crystal  symmetry  case  functional  remark  result  experimental value
Al2Cu2Pt  #8  -  LDA  -  near-Fermi-level density of states (DOS, window half-width ≈ 0.2 eV) 0.262 states/eV per atom  -
Pd2Ge  #139  -  r²SCAN  -  near-Fermi-level density of states (DOS, window half-width ≈ 0.2 eV) 0.311 states/eV per atom; mean Fermi velocity ⟨vF⟩ 8.914 10⁵ m/s; Hill-averaged shear modulus GH 36.09 GPa; Hill Young's modulus EH 100.4 GPa; relative energy vs. the P-62m polymorph 77.49 meV atom⁻¹; VRH Poisson's ratio 0.391  -
Cu3ZrY2  #164  -  HSE06  -  near-Fermi-level density of states (DOS, window half-width ≈ 0.2 eV) 0.663 states/eV per atom  -
ZrScB4  P6/mmm  -  r²SCAN  -  near-Fermi-level density of states (DOS, window half-width ≈ 0.2 eV) 0.229 states/eV per atom  -
Au2NiLa  #63  (0 0 1) face, 3.7 Å thick  GGA-PBEsol  -  near-Fermi-level density of states (DOS, window half-width ≈ 0.2 eV) 0.696 states/eV per atom  -
NiPtFe  #107  ε_biax = +2.4% in the (110) plane, all other strains zero  LDA  -  near-Fermi-level density of states (DOS, window half-width ≈ 0.2 eV) 0.896 states/eV per atom; mean Fermi velocity ⟨vF⟩ 3.677 10⁵ m/s; spin polarization P close to the Fermi level -40.12 %; max. atomic spin moment ms 2.675 μ_B; energy difference ΔE with respect to the unstrained lattice 21.47 meV atom⁻¹; average in-plane stress (tensile positive) 11.38 GPa  -
Li7Ni  #225  -  r²SCAN  -  near-Fermi-level density of states (DOS, window half-width ≈ 0.2 eV) 0.405 states/eV per atom  -
Cu2Y3Mg4  -  (001) film, approximately 8 Å thick, indexed in the ordered unit cell, with Sc on the outermost Y sites  BEEF-vdW  doubtful  near-Fermi-level density of states (DOS, window half-width ≈ 0.2 eV) 0.868 states/eV per atom  -
IrSnSSe3  #6  -  r2SCAN+rVV10  -  near-Fermi-level density of states (DOS, window half-width ≈ 0.2 eV) 0.427 states/eV per atom; Hill-averaged shear modulus GH 30.33 GPa; Hill Young's modulus EH 77.24 GPa; VRH Poisson's ratio 0.273  -
InAuCu2  #123  -  LAK  -  near-Fermi-level density of states (DOS, window half-width ≈ 0.2 eV) 0.260 states/eV per atom; mean Fermi velocity ⟨vF⟩ 12.09 10⁵ m/s  -
Co4TaSi5  #123  constrained to the TaCo4Al5 lattice  HSE06  -  near-Fermi-level density of states (DOS, window half-width ≈ 0.2 eV) 0.217 states/eV per atom; spin polarization P close to the Fermi level 40.88 %; max. atomic spin moment ms 1.174 μ_B  -
BePbS2  #166  under 1.5 GPa pressure  optB88-vdW  -  near-Fermi-level density of states (DOS, window half-width ≈ 0.2 eV) 0.072 states/eV per atom  -
WTa2CN2  #6  constrained to the Ta2NbCN2 lattice  r²SCAN  -  near-Fermi-level density of states (DOS, window half-width ≈ 0.2 eV) 0.136 states/eV per atom; free-carrier plasma energy averaged over all directions 3.198 eV; directionally averaged resistivity–mean free path product 32.21 10⁻¹⁶ Ω m²  -
D019 InNi3  -  -  LDA  -  near-Fermi-level density of states (DOS, window half-width ≈ 0.2 eV) 1.131 states/eV per atom; spin polarization P close to the Fermi level -38.81 %; max. atomic spin moment ms 0.159 μ_B  -
AgCsAsCl6  #5  uniaxial strain ∥ [001]: +1%  GGA-PBEsol  doubtful: the average over energy may be far from the value at the Fermi level itself, and can even change the other way  near-Fermi-level density of states (DOS, window half-width ≈ 0.2 eV) 0.577 states/eV per atom  -
VZr8  #139  -  GGA-PBEsol  -  near-Fermi-level density of states (DOS, window half-width ≈ 0.2 eV) 1.556 states/eV per atom  -
Pd2LaMg  #166  -  GGA-PBEsol  -  near-Fermi-level density of states (DOS, window half-width ≈ 0.2 eV) 0.480 states/eV per atom; mean Fermi velocity ⟨vF⟩ 5.066 10⁵ m/s  -
V2O  #164  -  GGA-PBEsol  -  near-Fermi-level density of states (DOS, window half-width ≈ 0.2 eV) 0.700 states/eV per atom; mean Fermi velocity ⟨vF⟩ 2.487 10⁵ m/s  -
L12 Pd3Fe  -  biaxial ε∥ = +4.5%, (110) plane  r²SCAN  -  near-Fermi-level density of states (DOS, window half-width ≈ 0.2 eV) 0.608 states/eV per atom; mean Fermi velocity ⟨vF⟩ 3.868 10⁵ m/s; spin polarization P close to the Fermi level -45.63 %; max. atomic spin moment ms 3.626 μ_B; energy difference ΔE with respect to the unstrained lattice 53.82 meV atom⁻¹; average in-plane stress (tensile positive) 12.48 GPa  unstrained Pd3Fe (Cu3Au type, Pm-3m): ordered moment = 3.1 μB (for Fe, atomically ordered, neutron diffraction)
Sc2ZrTiCo4  P4/mmm  +3.6% biaxial strain in the (100) plane, other dimensions held  BEEF-vdW  -  near-Fermi-level density of states (DOS, window half-width ≈ 0.2 eV) 0.489 states/eV per atom; spin polarization P close to the Fermi level 57.39 %; max. atomic spin moment ms 1.008 μ_B  -
TaAl2C3  #164  biaxial ε∥ = -1%, (10-10) plane  GGA-PBEsol  -  near-Fermi-level density of states (DOS, window half-width ≈ 0.2 eV) 0.303 states/eV per atom; energy difference ΔE with respect to the unstrained lattice 2.901 meV atom⁻¹; average in-plane stress (tensile positive) -4.709 GPa  -
BiCoSe  #31  -  r²SCAN  -  near-Fermi-level density of states (DOS, window half-width ≈ 0.2 eV) 0.306 states/eV per atom  -
CrW2  -  (101) film, parent-cubic {310} orientation, with a thickness of about 12 Å  GGA-PBEsol  -  near-Fermi-level density of states (DOS, window half-width ≈ 0.2 eV) 0.764 states/eV per atom  -
Fe2Co3Sn  P-3m1  on the lattice of Fe2Co3Ge  rSCAN  -  near-Fermi-level density of states (DOS, window half-width ≈ 0.2 eV) 0.384 states/eV per atom; spin polarization P close to the Fermi level -26.93 %; max. atomic spin moment ms 3.050 μ_B  -
BaLi3  Pmmm  on the lattice of BaMg3  r²SCAN  doubtful  near-Fermi-level density of states (DOS, window half-width ≈ 0.2 eV) 0.775 states/eV per atom; mean Fermi velocity ⟨vF⟩ 3.956 10⁵ m/s  -
Zr2WSi2  P4/mbm  -  mBEEF  -  near-Fermi-level density of states (DOS, window half-width ≈ 0.2 eV) 0.328 states/eV per atom  -
GaAu2BaGe  #119  biaxial ε∥ = -0.75%, (110) plane  r²SCAN  -  near-Fermi-level density of states (DOS, window half-width ≈ 0.2 eV) 0.434 states/eV per atom; energy difference ΔE with respect to the unstrained lattice 0.541 meV atom⁻¹; average in-plane stress (tensile positive) -0.494 GPa  -
Ga3NiLa  #107  -  AM05  -  near-Fermi-level density of states (DOS, window half-width ≈ 0.2 eV) 0.497 states/eV per atom  -
FeCu2Au  R-3m  -  GGA-PBEsol  -  near-Fermi-level density of states (DOS, window half-width ≈ 0.2 eV) 0.608 states/eV per atom; mean Fermi velocity ⟨vF⟩ 4.631 10⁵ m/s; spin polarization P close to the Fermi level -46.73 %; max. atomic spin moment ms 2.613 μ_B; orbital magnetic moment of the most magnetic element 0.083 μ_B  -
Mn2VGe  #123  -  LDA  -  near-Fermi-level density of states (DOS, window half-width ≈ 0.2 eV) 0.858 states/eV per atom; mean Fermi velocity ⟨vF⟩ 2.270 10⁵ m/s; spin polarization P close to the Fermi level -51.92 %; max. atomic spin moment ms 0.527 μ_B  -
Cu2Sb2Se5  #12  -  vdW-DF2  -  near-Fermi-level density of states (DOS, window half-width ≈ 0.2 eV) 0.685 states/eV per atom; Hill-averaged shear modulus GH 5.50 GPa; Hill Young's modulus EH 15.31 GPa; VRH Poisson's ratio 0.393  -
La2PdCuGe2  P-6m2  at 6 GPa  GGA-PBEsol  -  near-Fermi-level density of states (DOS, window half-width ≈ 0.2 eV) 0.722 states/eV per atom  -